formula  symmetry  method  result
monoclinic Hg₅CdS₆  No. 6  GGA-PBE  unit cell volume (Z = 1) 320.9 Å³
ScTaO4  P21  GGA-PBEsol  unit cell volume (Z = 2) 129.7 Å³
Ti5Ir  Cmmm  r²SCAN  unit cell volume (Z = 2) 194.2 Å³
trigonal Ti₂ScPbBa₂O₉  No. 164  HSE  unit cell volume (15 atoms) 194.9 Å³
monoclinic lithium metasilicate (Li₂SiO₃)  No. 12  r²SCAN  unit cell volume (Z = 4) 179.8 Å³; volume per atom 7.490 Å³
monoclinic AlGaFr₂Se₄  No. 5  r2SCAN+rVV10  unit cell volume 551.2 Å³; number of formula units Z 2
orthorhombic HfSeO₅  No. 62  SevenNet-l3i5 (machine-learned potential)  unit cell volume (Z = 4) 492.4 Å³
tetragonal SnHfPb₂O₆  No. 99  MACE-MPA-0+D3(BJ) (machine-learned potential)  unit cell volume 141.4 Å³; number of atoms in the cell 10